Calculated properties

YPSe₂S₂ in P1̄ was studied in r²SCAN and r²SCAN+rVV10, where its ε_inf equals 5.45, its ionic dielectric constant equals 2.74, its index of refraction equals 2.33, its birefringence Δn equals 0.334, its optical reflectivity at photon energies below Eg equals 0.160 and its electronic polarisability equals 21.8 Å³ per formula unit.

Within r2SCAN, cascandite (CaScSi₃O₈(OH)) is found to have an ε_inf of 2.87, an ionic dielectric constant of 5.14, an index of refraction of 1.69, a birefringence Δn of 0.044, an optical reflectivity at photon energies below Eg of 0.066 and an electronic polarisability of 15.9 Å³ per formula unit.

Within r2SCAN, Lu₁₅YO₂₄ in C2 is found to have an ε_inf of 3.87, an ionic dielectric constant of 8.78, an index of refraction of 1.97, a birefringence Δn of 0.001, an optical reflectivity at photon energies below Eg of 0.106 and an electronic polarisability of 65.1 Å³ per formula unit.

Within r2SCAN, CuZn2AlTe4 in I-42m is found to have an ε_inf of 8.23, a lowest zone-center optical phonon frequency of 60 cm⁻¹ and a highest zone-centre vibrational frequency including the LO shift of 317 cm⁻¹.

AgC12N2H8Cl in C2 was studied in r²SCAN and r²SCAN+rVV10, where its ε_inf equals 3.56, its ionic dielectric constant equals 0.85, its index of refraction equals 1.89, its birefringence Δn equals 0.524, its optical reflectivity at photon energies below Eg equals 0.094 and its electronic polarisability equals 27.5 Å³ per formula unit.

Within r2SCAN, thallium dichromate (Tl₂Cr₂O₇) in P1̄ is found to have an ε_inf of 4.21, an ionic dielectric constant of 9.31, an index of refraction of 2.05, a birefringence Δn of 0.168, an optical reflectivity at photon energies below Eg of 0.119 and an electronic polarisability of 22.8 Å³ per formula unit.

SrZrV₂O₈ in C2/m was studied in HSE06, where its ε_inf equals 3.47, its index of refraction equals 1.86, its birefringence Δn equals 0.082, its optical reflectivity at photon energies below Eg equals 0.091 and its electronic polarisability equals 20.0 Å³ per formula unit.

Within HSE06, Al₄SnO₇ in Pmn2₁ is found to have an ε_inf of 2.96, an index of refraction of 1.72, a birefringence Δn of 0.044, an optical reflectivity at photon energies below Eg of 0.070 and an electronic polarisability of 15.3 Å³ per formula unit.